Simulation summary

NaCaNi2N2 in P42/nnm was studied in r2SCAN, where its theoretical band gap equals 0.00 eV.

A freestanding sheet of orthorhombic silicon monotelluride in Cmc21 (2L) was studied in rev-vdW-DF2, where its cleavage energy equals 0.37 J/m².

Within r2SCAN, orthorhombic intermetallic WRu2Ir in Cmcm is found to have a resistivity times mean free path along worst axis of 11.2 ×10⁻¹⁶ Ω m².

monoclinic intermetallic AuGaSn3 in C2/c was studied in r2SCAN, where its nearest neighbours (Au–Sn) equals 2.77 Å and its nearest neighbours (Au–Ga) equals 2.78 Å.

tetragonal intermetallic Nb8Mo in I4/mmm was studied in r2SCAN, where its electrons per atom (filled shells, Nb 4d) equals 4.2, its band centre from the Fermi level (filled shells, Nb 4d) equals -1.70 eV, its electrons per atom (filled shells, Mo 4d) equals 5.3 and its band centre from the Fermi level (filled shells, Mo 4d) equals -1.91 eV.

triclinic thallium lanthanum molybdenum oxide TlLa3Mo6O24 in P1 was studied in r2SCANh, where its theoretical band gap equals 3.48 eV.

Within r2SCAN, orthorhombic UBN in Cmcm is found to have an elastic constant (C44) of 139 GPa, an elastic constant (C55) of 171 GPa and an elastic constant (C66) of 138 GPa.

Within r2SCAN, triclinic K4NiP2S8 in P-1 is found to have a lowest optical phonon at the zone centre (negative if imaginary) of 29.54 cm⁻¹.

C6H18Cl2CoN18O4 in P1 was studied in r2SCAN+rVV10, where its electrons per atom (filled shells, Co 3d) equals 7.5, its band centre from the valence band top (filled shells, Co 3d) equals -1.46 eV, its electrons per atom (filled shells, C 2p) equals 1.9, its band centre from the valence band top (filled shells, C 2p) equals -7.02 eV, its electrons per atom (filled shells, O 2p) equals 4.6 and its band centre from the valence band top (filled shells, O 2p) equals -5.54 eV.

Mg2PtAg in P4/mmm was studied in r2SCAN, where its energy of formation equals -0.56 eV per atom.

monoclinic C13H9N3O2 in P21 was studied in r2SCAN+rVV10, where its energy above hull equals 371 meV/atom, its cohesive energy equals 5.21 eV/atom and its density equals 1.56 g/cm³.

Within r2SCAN shifted to the HSE06 gap, monoclinic KVP2S7 in C2 is found to have a refractive index at 589 nm (along c) of 2.14, a refractive index at 589 nm (along b) of 2.32 and a refractive index at 589 nm (perpendicular to the bc plane) of 2.37.

Within DD-RSH-CAM, V_S in wurtz-stannite Li2CdSiS4 (4b site (0.22, 0.83, 0.88)) (remark: further charges may be stable) is found to have a transition level above valence band (-1/-2) of 4.58 eV and a transition level below conduction band (-1/-2) of 0.19 eV.

Within r2SCAN+SOC, rhombohedral potassium manganese scandium telluride K3MnSc3Te8 in R-3m is found to have a spin magnetisation of 0.08 T.

Within r2SCAN, a self-localized hole in wolframite-type gallium tantalate in P2/c is found to have a trapping energy of 0.68 eV, a level above valence band of 1.89 eV, a distortion energy of 1.21 eV and a hopping barrier of 0.16 eV.

Interstitial H in Sc2WO6 in P42/mnm was studied in r2SCAN with HSE06 band edges (remark: further charges may be stable), where its unpaired electrons (charge +1) equals 0.00 and its unpaired electrons (charge 0) equals 1.

Within r2SCAN+SOC, rhombohedral potassium cadmium arsenide K4CdAs2 in R-3m (remark: The undoped crystal's own electrons and holes change the coefficient by 10 μV/K or more up to 10¹⁹ per cm³ at 900 K, and the second set's often at heavier doping and lower temperature too. Those values, of which some even have their sign reversed, hang on the gap, and on giving electrons and holes the same relaxation time. r2SCAN usually makes a gap too narrow. HSE06 gives these bands a gap of 1.28 eV) is found to have a undoped conductivity over relaxation time (600 K) of 0.00074 ×10¹⁸ per Ω m s and a undoped conductivity over relaxation time (900 K) of 0.032 ×10¹⁸ per Ω m s.

the C-terminated Ti3AlC(001)/lanthanum(111) interface was studied in r2SCAN+rVV10, where its work of separation equals 2.39 J/m², its work of adhesion (at most twice the metal's surface energy) equals 1.70 J/m², its contact angle equals 0 degrees and its spacing equals 2.31 Å.

Within r2SCAN, CsSc4FeIrTe2 in P4/mmm is found to have a surface energy of the lowest termination of the easiest face of 0.24 J/m² and a work function of the lowest termination of the easiest face of 1.06 eV.

Within r2SCAN, SrRu2Al2B in P4/mmm is found to have a resistivity times mean free path along worst axis of 19.2 ×10⁻¹⁶ Ω m².

rhombohedral magnesium iron ruthenium oxide Mg2FeRuO6 in R3 (at 600 kelvin) was studied in r2SCAN+U, where its median free path (heat carriers) equals 22 nm, its median speed (heat carriers) equals 4.1 km/s and its median lifetime (heat carriers) equals 4.4 ps.

Within HSE06, monoclinic Cs5F4Br in C2/m is found to have a mean distance from the Br site to its 6 nearest neighbours of 3.593 Å.

O vacancy hopping in monoclinic Sr2CoSbO6 in C2/m (ion charge: -2, path: the easiest that leads in all three directions) was studied in r2SCAN+U on a learned potential's paths, where its migration barrier in all three directions equals 0.81 eV.

Within r2SCAN, a neutral Dy vacancy in DyZn2 in Imma (Dy-rich) is found to have a defect formation energy of 3.05 eV.

monoclinic C2H6Se6 in P21/c was studied in r2SCAN+rVV10, where its theoretical band gap equals 0.58 eV.

Mg vacancy in Ca5MgTe6 in C2/m (in the growth that favours it most) was studied in r2SCAN+rVV10 with HSE06 band edges, where its formation energy with Fermi level at valence band top (charge +2) equals 1.88 eV, its formation energy with Fermi level at valence band top (charge -1) equals 2.24 eV and its formation energy with Fermi level at valence band top (charge -2) equals 2.64 eV.

Within r2SCAN+rVV10, C16H14N4O5 in P-1 is found to have a mean Bader basin volume (C) of 9.6 Å³, a mean Bader basin volume (H) of 4.6 Å³, a mean Bader basin volume (O) of 17.0 Å³ and a mean Bader basin volume (N) of 13.3 Å³.

Within r2SCAN, monoclinic yttrium scandium niobium oxide YScNb2O8 in P2 is found to have a volume of 12.0 Å³ per atom.

PbO in Fm-3m was studied in PBEsol, where its longitudinal speed of sound in a polycrystal equals 3.782 km/s, its transverse speed of sound in a polycrystal equals 1.913 km/s and its elastic Debye temperature equals 246.6 K.

Within DD-RSH-CAM, Sc_Hf in orthorhombic copper scandium hafnium sulfide CuScHfS4 in Imma is found to have a transition level above valence band (0/-1) of 0.01 eV and a transition level below conduction band (0/-1) of 1.18 eV.

monoclinic GeIrSe in P21 (at 300 kelvin) was studied in r2SCAN, where its lattice thermal conductivity equals 18 W/(m K), its isotopically pure lattice thermal conductivity equals 18 W/(m K), its lattice thermal conductivity in 100 nm grains equals 8.6 W/(m K), its lattice thermal diffusivity equals 8.4 mm²/s, its isochoric heat capacity equals 2.14 MJ/(m³ K) and its heat capacity weighted anharmonic linewidth percent of frequency equals 0.30.

the tetragonal zirconia-structured hafnium oxide (001)/indium(101) interface was studied in r2SCAN+rVV10 with HSE06 band edges, where its electron barrier equals 1.32 eV.